Calculated properties

Task: estimate the r2SCAN+D4 result for Zn₅STe₄ (R3m).
Answer: mean electron mass 0.17 m_e

Task: estimate the r²SCAN result for LaAc₃Al₄O₁₂ (R3̄m).
Answer: mean Bader charge (La) 2.16 e, mean Bader charge (Al) 2.59 e, mean Bader charge (Ac) 2.27 e and mean Bader charge (O) -1.61 e

Task: estimate the r²SCAN result for GdSi₆₂N (R3m).
Answer: energy of formation 0.02 eV/atom

Task: estimate the HSE06 + spin-orbit coupling result for holes in LiCaGaF₆ (P3̄1c) (remark: The holes are so heavy that they may hop rather than move in bands, which the calculation assumes).
Answer: Seebeck coefficient at 300 K (doping 1e+18 per cm³) 882 μV/K, Seebeck coefficient at 300 K (doping 1e+19 per cm³) 684 μV/K, Seebeck coefficient at 300 K (doping 1e+20 per cm³) 486 μV/K and Seebeck coefficient at 300 K (doping 1e+21 per cm³) 290 μV/K

Q: What does PET-OMat-S (machine-learned potential) give for NiAgAl₄ (P3m1)?
A: The bulk modulus is 98 GPa.

Q: What does r²SCAN give for MgMnSn (P4/nmm)?
A: The bulk modulus is 54 GPa.

Q: What does PBEsol+DMFT give for Cs₂MoBr₅I (I4mm) ((001) biaxial strain, ε = -0.75%)?
A: The largest lasting moment of a d shell in the paramagnet is 1.916 μB, the largest instantaneous moment of a d shell is 2.363 μB and the mass enhancement of the quasiparticles is 3.155.

Task: estimate the r2SCAN+rVV10 shifted to the HSE06 gap result for CrVSe₄ (P6̄m2).
Answer: computed onset above band gap 0.36 eV, onset of direct absorption at 10 per μm 0.66 eV, direct absorption at 589 nm 30 per μm and efficiency of an ideal solar cell 0.5 μm thick by direct absorption 1.9 %

Q: What does r2SCAN+U shifted to the HSE06 gap give for CeMnO(AsO₄) (C2/c)?
A: The computed onset above band gap is 2.78 eV, the onset of direct absorption at 10 per μm is 6.12 eV, the direct absorption at 589 nm is 0.00 per μm and the efficiency of an ideal solar cell 0.5 μm thick by direct absorption is 0.1 %.

Task: estimate the r²SCAN result for Mn₃FeN₃ (P6₃/mmc).
Answer: mean Bader basin volume (Mn) 10.8 Å³, mean Bader basin volume (Fe) 12.3 Å³ and mean Bader basin volume (N) 12.1 Å³

Task: estimate the r²SCAN result for NaAgF₄ (I4/mcm).
Answer: isochoric specific heat at 298 K 0.619 J/(g K)

Task: estimate the HSE result for AgInGa₂Br₈ (P3̄).
Answer: computed band gap 3.79 eV

Q: What does r²SCAN give for CuIn (P6/mmm)?
A: The bulk modulus is 88 GPa.

Task: estimate the HSE result for Cs₂RbCr₂Cl₇ (I4/mmm).
Answer: sizes of the largest moments within atomic spheres (Cr) 3.50 μB

Task: estimate the r²SCAN result for NiIr (P4/mmm).
Answer: nearest neighbours (Ni–Ir) 2.58 Å

Q: What does r²SCAN give for Zr₂AuGe₂ (P4/mbm) (remark: metallic, and in good metals electrons carry most of the heat)?
A: The bulk over shear modulus is 2.27, the longitudinal sound speed is 4.80 km/s, the transverse sound speed is 2.53 km/s, the mean sound speed is 2.83 km/s, the Debye temperature is 319 K and the minimum lattice thermal conductivity is 0.79 W/(m K).

Task: estimate the r²SCAN result for Y₃Rh₄Zn₄ (Immm).
Answer: interband ε2 (3 eV) 13 and interband ε2 (5 eV) 5.1

Q: What does r2SCAN+U give for Eu₂MnSi₂O₇ (P4̄2₁m)?
A: The mean on site force constant (Eu) is 97 N/m, the mean on site force constant (Mn) is 190 N/m, the mean on site force constant (Si) is 731 N/m and the mean on site force constant (O) is 280 N/m.

Task: estimate the r²SCAN result for Zr₁₀In₃Bi₃ (P6̄2m).
Answer: permittivity at 633 nm (ε1) 3.4 and permittivity at 633 nm (ε2) 21

Task: estimate the HSE result for the (100) face of ZrIrCu (Cmcm) (d_slab = 6.3 Å).
Answer: computed band gap 0.00 eV

Q: What does r²SCAN give for Ti2WAl2 (C2/m) (-2.4% biaxial strain in the (001) plane)?
A: The lattice constant a is 12.59 Å, the lattice constant b is 4.367 Å, the lattice constant c is 2.856 Å, the density is 7.182 g/cm³, the mean distance to the nearest neighbour is 2.601 Å and the shortest distance from Ti to its first shell of neighbours is 2.633 Å.

Q: What does r²SCAN give for Sc₆Pd₅Pt (Immm)?
A: The states at Fermi level with spin-orbit coupling is 0.58 per eV per atom.

In experiments on Li (Im-3m), the C11 is 13.5 GPa (cubic, single crystal, 298 K, adiabatic), the C12 is 11.44 GPa (bcc, single crystal, 298 K) and the C44 is 8.78 GPa (bcc, single crystal, 298 K).
Q: What does MS2 give for Li (Im-3m) (remark: from a calculation that gave no moduli)?
A: The elastic constant C11 is 12.3 GPa, the elastic constant C12 is 14.0 GPa, the elastic constant C13 is 14.0 GPa, the elastic constant C33 is 12.3 GPa, the elastic constant C44 is 9.9 GPa and the elastic constant C66 is 9.9 GPa.

Task: estimate the r2SCAN+rVV10 result for Cs2Au2TiTe4 (C222).
Answer: volume 34.0 Å³/atom